First-principles data

We ran MACE-MPA-0 (machine-learned potential) on CaLa2Ni2 in P2/m and found that its volume of the conventional unit cell (Z = 1) is 133.2 Å³ and its volume per atom is 26.64 Å³.

When Cu<sub>4</sub>ZnCdSn<sub>2</sub>S<sub>8</sub> in C2, #5 is calculated with PET-MAD-S 1.6 (machine-learned potential), the cell volume V is 657.3 Å³ and the number of formula units Z is 2.

When Ca<sub>2</sub>CdIBr<sub>5</sub> in Cm, #8 is calculated with rVV10, the volume of the unit cell (18 atoms) is 587.4 Å³ and the volume per atom is 32.63 Å³.

When Fr2MgS2 in Ibam is calculated with r2SCAN, the cell volume V is 703.9 Å³ and the number of atoms in the cell is 20.

When AcRh6GaGe3 in Amm2 is calculated with r2SCAN, the cell volume V (22 atoms) is 353.3 Å³ and the volume per atom is 16.06 Å³.

When CoMnO<sub>2</sub>(BO<sub>3</sub>) in P2<sub>1</sub>/c, #14 is calculated with r2SCAN+U, the cell volume (32 atoms) is 291.8 Å³.

We ran r2SCAN+rVV10 on Mo<sub>2</sub>Re<sub>3</sub>O<sub>2</sub>N<sub>8</sub>H<sub>5</sub> in Cm, #8 and found that its volume of the unit cell is 363.2 Å³ and its number of atoms in the cell is 40.

We ran r2SCAN+SOC on BaLaAu<sub>2</sub>Zn<sub>2</sub> in P-3m1, #164 and found that its volume of the conventional unit cell is 153.0 Å³ and its number of atoms in the cell is 6.

We ran SevenNet-l3i5 (machine-learned potential) on FePt<sub>4</sub>Co<sub>2</sub>Ni in P-4m2, #115 (remark: doubtful: it relaxed to a cell whose proportions differ from the given one's by over 8%) and found that its volume of the conventional unit cell is 106.1 Å³ and its number of atoms in the cell is 8.

We ran MACE-MPA-0 (machine-learned potential) on La<sub>2</sub>PtGa<sub>10</sub> in I4/mmm, #139 and found that its unit cell volume is 524.9 Å³ and its number of atoms in the cell is 26.

When Ti<sub>2</sub>BO in R-3m, #166 is calculated with r2SCAN, the unit cell volume (hexagonal axes, Z = 6) is 244.8 Å³.

We ran r2SCAN on TaPt<sub>2</sub>Ni in Pmmn, #59 and found that its unit cell volume is 115.8 Å³, its number of formula units Z is 2 and its volume per atom is 14.47 Å³.

We ran HSE06 on half-Heusler LiBeAs and found that its cell volume is 170.6 Å³, its number of formula units Z is 4 and its volume per atom is 14.22 Å³.

When NbSiAs in P4/nmm is calculated with r2SCAN, the unit cell volume (Z = 2) is 97.20 Å³.

We ran r2SCAN on HgCd(SeCN)4 in I-4 and found that its unit-cell volume is 641.8 Å³ and its number of atoms in the cell is 28.

We ran PBEsol on Fr2Se3 in Cmc21 and found that its unit cell volume is 751.6 Å³, its number of atoms in the cell is 20 and its volume per atom is 37.58 Å³.

We ran SevenNet-0 (machine-learned potential) on Sr<sub>2</sub>TiPbO<sub>6</sub> in R-3, #148 and found that its unit cell volume (hexagonal axes) is 410.7 Å³, its number of atoms in the cell is 30 and its volume per atom is 13.69 Å³.

When La<sub>4</sub>AlSbSeS in P-1, #2 is calculated with MACE-MPA-0 (machine-learned potential), the volume of the conventional unit cell is 487.4 Å³ and the number of atoms in the cell is 16.

We ran HSE06 on Zr<sub>2</sub>PdAs<sub>3</sub> in P-4m2, #115 and found that its unit cell volume (Z = 1) is 111.9 Å³.

We ran r2SCAN on LaRuSb in P2<sub>1</sub>3, #198 and found that its volume of the unit cell (Z = 4) is 329.4 Å³.

When K3AuSe2 in R-3c is calculated with PBEsol+D3(BJ), the volume of the unit cell (hexagonal axes, 36 atoms) is 1147 Å³ and the volume per atom is 31.85 Å³.

When Cu<sub>2</sub>O in Pn-3m, #224 is calculated with PBEsol, the volume of the unit cell is 75.79 Å³, the number of formula units Z is 2 and the volume per atom is 12.63 Å³.

We ran PBEsol on TiCu<sub>2</sub> in P6<sub>3</sub>/mmc, #194 and found that its cell volume V (Z = 4) is 157.6 Å³ and its volume per atom is 13.13 Å³.

We ran r2SCAN on Pb<sub>2</sub>CdH<sub>6</sub> in I4/mmm, #139 and found that its cell volume V is 229.2 Å³ and its number of atoms in the cell is 18.

When Sr<sub>2</sub>AlIn in Cm, #8 is calculated with PET-OMat-S (machine-learned potential), the unit cell volume (8 atoms) is 313.6 Å³ and the volume per atom is 39.20 Å³.

When Ta<sub>3</sub>W<sub>2</sub>Ti in P3m1, #156 is calculated with MS0, the volume of the conventional unit cell is 99.49 Å³ and the number of formula units Z is 1.

We ran r2SCAN+D3(BJ)-ATM on HgGaSbTe in R3m and found that its cell volume (hexagonal axes, 12 atoms) is 377.7 Å³.

When LiCrV<sub>3</sub>O<sub>5</sub> in P2<sub>1</sub>/m, #11 is calculated with r2SCAN+U, the unit cell volume (Z = 2) is 189.2 Å³ and the volume per atom is 9.460 Å³.

We ran LDA on MgZn<sub>2</sub>Hg<sub>3</sub>S<sub>5</sub>Se in Cm, #8 and found that its conventional cell volume is 544.8 Å³ and its number of atoms in the cell is 24.

When PdLiIn<sub>2</sub> in Fm-3m, #225 is calculated with r2SCAN, the unit-cell volume is 281.4 Å³ and the number of atoms in the cell is 16.

When W4O11Cl2 in P3m1 is calculated with r2SCAN, the unit-cell volume (51 atoms) is 1024 Å³.

When SnHg<sub>3</sub>Se<sub>3</sub>Te in P4mm, #99 is calculated with LDA, the unit cell volume is 193.9 Å³ and the number of formula units Z is 1.